Na₂SrOsO₅ in Immm, No. 71
functional: r²SCAN
spacing between the uppermost valence band and the next one of like spin: 0.01 eV

Ba₂CoMnAl₂F₁₄ in C2/c, No. 15
functional: r²SCAN+U
spacing between the uppermost valence band and the next one of like spin: 0.00 eV
ΔE to VB top of opposite spin: 0.94 eV

Rb₂Bi₂NpS₆ in C2/m, No. 12
functional: r²SCAN+rVV10
spacing between the uppermost valence band and the next one of like spin: 0.28 eV

MnTeO3 in Pnma
functional: r²SCAN+U
spacing between the uppermost valence band and the next one of like spin: 0.00 eV

LaCrTe₃ in Pnma, No. 62
functional: r²SCAN+rVV10
spacing between the uppermost valence band and the next one of like spin: 0.00 eV

Na₃Co₅O₁₀ in Cm, No. 8
functional: r²SCAN+U
spacing between the uppermost valence band and the next one of like spin: 0.01 eV

Ra₂NdCu₂NbO₈ in P4/mmm, No. 123
functional: r²SCAN
spacing between the uppermost valence band and the next one of like spin: 0.00 eV

high-pressure cubic PdF₂
functional: r²SCAN
spacing between the uppermost valence band and the next one of like spin: 0.41 eV